Na₃Se₄Ta [P2₁] | r²SCAN+rVV10 | density ρ 4.33 g/cm^3 | E_coh per atom 3.95 eV per atom